Simulation summary

rhombohedral Sr₂Pt₃Cu (R3̄m) was studied in r²SCAN, where its worst-axis resistivity scaling figure of merit ρ_0 × λ equals 16.6 ×10⁻¹⁶ Ω m². Within r²SCAN, triclinic V₅Mo₂Al₂ (P1̄) is found to have a worst-axis resistivity scaling figure of merit ρ_0 × λ of 23.9 ×10⁻¹⁶ Ω m². Within r²SCAN, monoclinic Zr₂CoNi (P2₁/m) is found to have a worst-axis resistivity scaling figure of merit ρ_0 × λ of 17.6 ×10⁻¹⁶ Ω m². Within r²SCAN, monoclinic W₂Ni₃Ir₄ (C2/m) is found to have a worst-axis resistivity scaling figure of merit ρ_0 × λ of 11.8 ×10⁻¹⁶ Ω m². orthorhombic MgIn₄Sn₃ (Immm) was studied in r²SCAN, where its worst-axis resistivity scaling figure of merit ρ_0 × λ equals 16.0 ×10⁻¹⁶ Ω m². Within r2SCAN+rVV10, rhombohedral MgSnTe₂ (R3̄m) is found to have a worst-axis resistivity scaling figure of merit ρ_0 × λ of 900 ×10⁻¹⁶ Ω m². Within r²SCAN, YScAg4 (P4/mmm) is found to have a worst-axis resistivity scaling figure of merit ρ_0 × λ of 21.2 ×10⁻¹⁶ Ω m². orthorhombic CaMg₅Pd₂ (Immm) was studied in r²SCAN, where its worst-axis resistivity scaling figure of merit ρ_0 × λ equals 13.3 ×10⁻¹⁶ Ω m². Within r²SCAN, Pt5Cu2Al (Pbam) is found to have a worst-axis resistivity scaling figure of merit ρ_0 × λ of 17.1 ×10⁻¹⁶ Ω m². Within r²SCAN, orthorhombic ZrNi₂Cu (Pmmn) is found to have a worst-axis resistivity scaling figure of merit ρ_0 × λ of 25.0 ×10⁻¹⁶ Ω m². Within r²SCAN, orthorhombic PdRhTe₃ (Cmc2₁) is found to have a worst-axis resistivity scaling figure of merit ρ_0 × λ of 21.6 ×10⁻¹⁶ Ω m². tetragonal CaFeNiP₂ (I4̄m2) was studied in r²SCAN, where its worst-axis resistivity scaling figure of merit ρ_0 × λ equals 36.1 ×10⁻¹⁶ Ω m². Within r²SCAN, orthorhombic La₄InGe₃ (Pmm2) is found to have a worst-axis resistivity scaling figure of merit ρ_0 × λ of 68.7 ×10⁻¹⁶ Ω m² and a spin polarization P of the electric current of 1 %. Within r²SCAN, monoclinic VFe₅Rh₆ (P2/m) is found to have a worst-axis resistivity scaling figure of merit ρ_0 × λ of 23.5 ×10⁻¹⁶ Ω m² and a spin polarization P of the electric current of 44 %. Within r²SCAN, La2Ir4ZnGe3 (P-4m2) is found to have a worst-axis resistivity scaling figure of merit ρ_0 × λ of 21.1 ×10⁻¹⁶ Ω m². tetragonal CaZrIr₄Si₄ (P4/mmm) was studied in r²SCAN, where its worst-axis resistivity scaling figure of merit ρ_0 × λ equals 26.6 ×10⁻¹⁶ Ω m². Within r²SCAN, tetragonal BaY₄Zn₅ (P4/mmm) is found to have a worst-axis resistivity scaling figure of merit ρ_0 × λ of 32.4 ×10⁻¹⁶ Ω m². Within r²SCAN, SnMo₆Se₈ Chevrel phase is found to have a worst-axis resistivity scaling figure of merit ρ_0 × λ of 67.7 ×10⁻¹⁶ Ω m². monoclinic PdIrTe₄ (P2/m) was studied in r2SCAN+rVV10, where its worst-axis resistivity scaling figure of merit ρ_0 × λ equals 33.5 ×10⁻¹⁶ Ω m². Within r²SCAN, CrRh2 (P63/mmc) is found to have a worst-axis resistivity scaling figure of merit ρ_0 × λ of 30.5 ×10⁻¹⁶ Ω m². hexagonal BaNi₃Au₂ (P6/mmm) was studied in r²SCAN, where its worst-axis resistivity scaling figure of merit ρ_0 × λ equals 21.9 ×10⁻¹⁶ Ω m² and its spin polarization P of the electric current equals 39 %. Within r²SCAN, hexagonal Ti₂Zn₂GaAl (P6̄m2) is found to have a worst-axis resistivity scaling figure of merit ρ_0 × λ of 40.0 ×10⁻¹⁶ Ω m². Within r²SCAN, CoIr4Ga5 (P4/mmm) is found to have a worst-axis resistivity scaling figure of merit ρ_0 × λ of 60.4 ×10⁻¹⁶ Ω m². orthorhombic Co₃Ga₂Ge₂ (Immm) was studied in r²SCAN, where its worst-axis resistivity scaling figure of merit ρ_0 × λ equals 28.1 ×10⁻¹⁶ Ω m² and its spin polarization P of the electric current equals 27 %.